ThPd3 (Pm-3m)
functional: r2SCAN
net magnetic moment μ: 0.00 Bohr magnetons per atom

UO2(SeO3) (P2_1/m)
functional: HSE06+D3
net magnetic moment μ: 0.00 Bohr magnetons per atom

Cs2MoO2F4 (Imm2)
functional: r2SCAN
net magnetic moment μ: 0.00 Bohr magnetons per atom

Pt2InSe3 (R-3m)
functional: r2SCAN+rVV10
net magnetic moment μ: 0.00 Bohr magnetons per atom

CaBr2O4 (Fddd)
functional: r2SCAN
net magnetic moment μ: 0.00 Bohr magnetons per atom

NbPtGe (Pnma)
functional: r2SCAN
net magnetic moment μ: 0.00 Bohr magnetons per atom

ThMn2C (P4/nmm)
functional: r2SCAN+rVV10
remark: the magnetic order is undecided
net magnetic moment μ: 0.00 Bohr magnetons per atom

Li3PdH7 (Cm)
functional: r2SCAN
net magnetic moment μ: 0.00 Bohr magnetons per atom

Ti4Ni3Pd (Amm2)
functional: r2SCAN
remark: the magnetic order is undecided
net magnetic moment μ: 0.00 Bohr magnetons per atom

LaCuGaGe2 (I4mm)
functional: r2SCAN
net magnetic moment μ: 0.00 Bohr magnetons per atom

triclinic Mg2B2O5
functional: r2SCAN+rVV10
net magnetic moment μ: 0.00 Bohr magnetons per atom

Lu4Nb3O12(AsO4) (P-4)
functional: r2SCAN+rVV10
net magnetic moment μ: 0.00 Bohr magnetons per atom

TlCuMn2Te3 (Amm2)
functional: r2SCAN+rVV10
net magnetic moment μ: 0.00 Bohr magnetons per atom

Sc2ICl2 (C2/m)
functional: r2SCAN+rVV10
net magnetic moment μ: 0.00 Bohr magnetons per atom

NiAg3 (P-6m2)
functional: r2SCAN
remark: doubtful
net magnetic moment μ: 0.10 Bohr magnetons per atom

PtInAl (P4/nmm)
functional: r2SCAN
net magnetic moment μ: 0.00 Bohr magnetons per atom

spinel MgMn2O4 (I4_1/amd)
functional: PBE+U
net magnetic moment μ: 0.00 Bohr magnetons per atom
lab value: MgMn2O4 (phase not stated): saturation moment per atom 0.029 μB (4.2 K, approximate)

Cs3AuTe2 (Ibam)
functional: r2SCAN+rVV10
net magnetic moment μ: 0.00 Bohr magnetons per atom

MnFe2SiO6 (P-1)
functional: PBE
net magnetic moment μ: 0.00 Bohr magnetons per atom

RbPt4Sb2 (Cmcm)
functional: r2SCAN+rVV10
net magnetic moment μ: 0.00 Bohr magnetons per atom

BaHg(CO3)2 (R-3)
functional: r2SCAN+rVV10
net magnetic moment μ: 0.00 Bohr magnetons per atom

LaB2C2 (P4/mbm)
functional: r2SCAN
net magnetic moment μ: 0.00 Bohr magnetons per atom

L10 TiGa
functional: r2SCAN+rVV10
net magnetic moment μ: 0.00 Bohr magnetons per atom

Pb3Re2O8F4 (C2)
functional: r2SCAN+rVV10
net magnetic moment μ: 0.00 Bohr magnetons per atom